According to r2SCAN, a neutral vacancy on the N sublattice (next to 4 V and 2 W) in V₂W₂CN₃ (space group Fmm2) (24-atom cell) has an electronic density of states near the Fermi level (within about 0.4 eV) of 0.274 states/eV per atom, a degree of spin polarisation around EF of 21.83 %, a net spin magnetization integrated over the cell of 3.175 μ_B and a highest spin moment of any atom of 0.642 μ_B.
According to r2SCAN, a neutral B interstitial defect in Yb₄Os₇Ge₆ (space group Im-3m) (34-atom cell) (remark: doubtful) has an electronic density of states near the Fermi level (within about 0.4 eV) of 1.585 states/eV per atom.